Calculated properties

Ca2LaTe8Y5 (space group #166)
functional: r²SCAN+rVV10
cell volume V (hexagonal axes): 1452 Å³
number of formula units Z: 3

Al4AsPSb2 (space group #82)
functional: PBEsol
cell volume V: 402.7 Å³
number of atoms in the cell: 16

Sc2Zr2FeRuCo2 (space group I4mm)
functional: HISS
cell volume V (Z = 2): 253.0 Å³

ScZn2In (space group P4/mmm)
functional: r2SCAN
cell volume V (Z = 1): 73.16 Å³

NbVW2 (space group #71)
functional: r2SCAN
cell volume V: 125.4 Å³
number of atoms in the cell: 8

TaCoSb (space group F-43m)
functional: r2SCAN
cell volume V: 208.2 Å³
number of atoms in the cell: 12

S10Sc3Ta2 (space group #2)
functional: r²SCAN+D4
cell volume V: 647.4 Å³
number of formula units Z: 2

F6KRbRh (space group #156)
functional: r2SCAN
cell volume V: 138.1 Å³
number of atoms in the cell: 9
volume per atom: 15.34 Å³

PbSi9 (space group #5)
functional: PET-OMAD-S (machine-learned potential)
cell volume V (20 atoms): 332.0 Å³

S3Se3Sn2Ti (space group #156)
functional: PET-OMat-S+D3(BJ) (machine-learned potential)
cell volume V (Z = 1): 204.7 Å³

Fe5MnSi2 (space group P-4m2)
functional: PBEsol
cell volume V: 84.35 Å³
number of formula units Z: 1

bcc Fe (space group Im-3m)
functional: PET-OMat-S (machine-learned potential)
cell volume V: 22.77 Å³
number of atoms in the cell: 2
volume per atom: 11.39 Å³